B2AsP (space group I-42d) (at T = 600 K) was studied in r2SCAN, where its 50% thermal conductivity accumulation frequency equals 139 cm-1 and its 90% thermal conductivity accumulation frequency equals 202 cm-1.
Mg2STe (space group R3m) (+3% biaxial strain in the (0001) plane) was studied in AM05, where its E_strain equals 12.03 meV per atom and its mean in-plane stress σ∥ (positive = tensile) equals 2.112 GPa.
Within r2SCAN + spin-orbit coupling, Sr2Ca2Bi2S (space group I4/mmm) (remark: The undoped crystal's own electrons and holes change the coefficient by 10 μV/K or more up to 10¹⁸ per cm³ at 900 K, and the second set's often at heavier doping and lower temperature too. Those values hang on the gap, and on giving electrons and holes the same relaxation time. r2SCAN usually makes a gap too narrow) is found to have a thermopower S (undoped, T = 600 K) of -29 μV/K.
Cu2InAlS4 (space group I-42m) was studied in r2SCAN + spin-orbit coupling (remark: The undoped crystal's own electrons and holes change the coefficient by 10 μV/K or more up to 10¹⁸ per cm³ at 900 K, and the second set's often at heavier doping and lower temperature too. Those values hang on the gap, and on giving electrons and holes the same relaxation time. r2SCAN usually makes a gap too narrow. HSE06 gives these bands a gap of 1.75 eV), where its undoped conductivity σ along lattice vector a divided by scattering time τ at 600 K equals 0.0012 ×10¹⁸ per Ω m s, its undoped conductivity σ along lattice vector a divided by scattering time τ at 900 K equals 0.042 ×10¹⁸ per Ω m s, its intrinsic σ/τ along c at 600 K equals 0.00094 ×10¹⁸ per Ω m s and its intrinsic σ/τ along c at 900 K equals 0.030 ×10¹⁸ per Ω m s.
Within r2SCAN+rVV10, FrN4 (space group P6/mmm) is found to have a magnetic moment of 0.20 Bohr magnetons per atom.
Within r2SCAN, Ca3Zr2O7 (space group Cmcm) is found to have a dNN(Zr–O) of 2.07 angstrom and a dNN(Ca–O) of 2.21 angstrom.
CaTiF5(110) surface (space group C2/c) (outermost layer F, subsurface F and F, from the bulk band edges) was studied in HSE06, where its surface ionization potential (IP) equals 7.79 eV.
Within r2SCAN, magnesia (MgO) is found to have an E_coh of 5.25 eV/atom. In the lab, it shows a cohesive energy of 1000 kJ/mol.
NaCm(CO3)2 (space group Pmc21) was studied in r2SCAN, where its splitting between the top valence band and the next same-spin band equals 0.00 eV.
Mn2Te2S (space group R-3m) was studied in r2SCAN + spin-orbit coupling, where its magnetocrystalline anisotropy constant equals -6.98 MJ/m³, its MCA energy equals -2.5 meV per magnetic atom and its spin magnetization equals 0.81 T.
Within r2SCAN, Y2Ag5F12 (space group C2/m) is found to have a mean-field estimate of the ordering temperature of 29 K and a θCW of -23 K.
Within r2SCAN with HSE06 band edges, the Hf3Si2/Si(100) metal-semiconductor junction (remark: this method failed its lab check) is found to have a Schottky barrier height for electrons of 0.23 eV and a Schottky barrier height for holes of 0.89 eV.
Within r2SCAN+rVV10, rubidium triiodide (RbI3) (space group Pnma) is found to have a vibrational Helmholtz energy A_vib at 50 K of 9 meV per atom, a vibrational Helmholtz energy A_vib at 100 K of -3 meV per atom, a vibrational Helmholtz energy A_vib at 200 K of -44 meV per atom, a vibrational Helmholtz energy A_vib at 298 K of -96 meV per atom, a vibrational Helmholtz energy A_vib at 600 K of -303 meV per atom and a vibrational Helmholtz energy A_vib at 1000 K of -638 meV per atom.
Within r2SCAN+rVV10, a random mixed crystal of InPSb (Sb fraction 0.889) (space group F-43m) is found to have a mixing enthalpy ΔH_mix of 12.6 meV per atom, a solid-solution interaction parameter W of 0.256 eV per shared site, a ρ of 5.61 g cm⁻³ and a volume in excess of the Vegard's law prediction of -0.2 %.
Rh4Cu3Sb (space group I4/mmm) was studied in r2SCAN, where its EFG Vzz (Rh) equals -1.87 ×10²¹ V/m², its (Vxx − Vyy)/Vzz at the Rh site equals 0.70, its EFG Vzz (Sb) equals 1.89 ×10²¹ V/m², its (Vxx − Vyy)/Vzz at the Sb site equals 0.00, its Sb quadrupolar coupling magnitude equals 24.9 MHz and its maximum antimony nuclear quadrupole resonance (NQR) frequency equals 7.46 MHz.
Within revPBE+D3, β-disodium disulfide (space group P63/mmc) is found to have a cell length a of 4.414 angstrom and a cell parameter along the c axis of 9.861 angstrom. Experimentally, it has a = 4.494, c = 10.228 Å (β, Li2O2 type, X-ray diffraction).